First-principles data

Sc$_3$SbO$_7$ (C222$_1$)
functional: r²SCAN
NLO coefficient d$_{powder}$: 0.04 pm/V
max. d$_{SHG}$ (all polarizations parallel): 0.05 pm/V
nonlinear optical Miller delta δ$_M$: 0.001 pm/V

TlAgFeCl$_5$ (C2/c)
functional: r²SCAN+U+rVV10
average Tl Bader charge: 0.79 e
average Ag Bader charge: 0.63 e
average Fe Bader charge: 1.59 e
average Cl Bader charge: -0.60 e

BiInBa2As (#11)
functional: r²SCAN+rVV10
total m$_s$ (with SOC): 0.29 μB per formula unit

TaFe$_4$Ni (F$\bar{4}$3m)
functional: r²SCAN
first-neighbor distance r(Fe–Fe): 2.36 angstrom
shortest Ta–Fe distance: 2.77 angstrom
shortest Fe–Ni distance: 2.78 angstrom

Zn$_4$SeS$_3$ (R3m), Se$_{Zn}$ defect, 3a (0, 0, 0.5)
functional: r²SCAN with HSE06 band edges
remark: further charges may be stable
zero-phonon line for hole capture in charge state -1: 1.68 eV
structural relaxation energy after a defect of charge -1 captures a hole: 1.00 eV
mean phonon energy ħω for hole capture at q = -1: 17 meV
lower bound on the Huang–Rhys factor S for hole capture in charge state -1: 60.5
classical energy barrier for hole capture by multiphonon emission at charge -1: 0.11 eV
PL peak position for radiative hole capture by the -1 charge state: 0.68 eV

TaPt8 (I4/mmm), (001) surface, 5.9 Å film
functional: HSE06
density of electronic states g(E) within roughly 0.2 eV on either side of the Fermi level: 0.648 states/eV per atom

AgCdMnCl$_6$ (P$\bar{3}$1c)
functional: r²SCAN+U
density of electronic states at ε$_F$: 0.25 per eV per atom

Ca$_6$Bi$_3$As (P2$_1$/c)
functional: r²SCAN+rVV10
shear modulus of elasticity: 14.9 GPa
Young's modulus: 39.0 GPa
ν: 0.31
crystallographic density D$_x$: 4.54 g/cm³
K: 32.6 GPa
A$_U$: 0.39

VW2TiSi8 (P4/mmm)
functional: PBEsol+DMFT
largest paramagnetic-state d-shell local moment at long times: 0.169 μ_B
maximum instantaneous local moment of a d shell: 1.818 μ_B
m*/m$_{band}$: 1.109

Ti$_2$Ir$_2$BiAs (Pm)
functional: r²SCAN
energy above the convex hull: 69 meV atom⁻¹
energy of cohesion: 5.53 eV/atom
crystallographic density D$_x$: 11.23 g/cm³
ΔH$_f$ (incl. SOC): -0.697 eV/atom

AuSnAs (C2)
functional: r²SCAN with spin–orbit coupling
remark: The undoped crystal's own electrons and holes change the coefficient by 10 μV/K or more up to 10¹⁹ per cm³ at 300 K, up to 10²⁰ at 600 K and up to 10²⁰ at 900 K, and the second set's often at heavier doping and lower temperature too. Those values, of which some even have their sign reversed, hang on the gap, and on giving electrons and holes the same relaxation time. r2SCAN usually makes a gap too narrow. HSE06 gives these bands a gap of 0.14 eV
equilibrium electron-hole pair density of the undoped crystal at 300 K: 3.7e+18 cm⁻³
equilibrium electron-hole pair density of the undoped crystal at 600 K: 2e+19 cm⁻³
equilibrium electron-hole pair density of the undoped crystal at 900 K: 5.9e+19 cm⁻³

P42/mnm MnF2(100) on Fm-3m BaTe(100)
functional: r²SCAN+rVV10 with HSE06 band edges
valence band offset E$_v$(MnF$_2$) − E$_v$(BaTe): -1.54 eV
conduction band offset E$_c$(MnF$_2$) − E$_c$(BaTe): 1.24 eV